Calculated properties

r²SCAN+SOC predicts that AuScSnTe3 in No. 11 (remark: The undoped crystal's own electrons and holes change the coefficient by 10 μV/K or more up to 10¹⁹ per cm³ at 600 K and up to 10²⁰ at 900 K, and the second set's often at heavier doping and lower temperature too. Those values hang on the gap, and on giving electrons and holes the same relaxation time. r2SCAN usually makes a gap too narrow. HSE06 gives these bands a gap of 0.54 eV) has an intrinsic Seebeck coefficient along the direction of highest electrical conductivity at 300 K of -95 μV K⁻¹, an intrinsic Seebeck coefficient along the direction of highest electrical conductivity at 600 K of 188 μV K⁻¹, an intrinsic Seebeck coefficient along the direction of highest electrical conductivity at 900 K of 165 μV K⁻¹, an intrinsic thermopower along the second most conductive direction at 300 K of 186 μV K⁻¹, an intrinsic thermopower along the second most conductive direction at 600 K of -74 μV K⁻¹ and an intrinsic thermopower along the second most conductive direction at 900 K of -68 μV K⁻¹.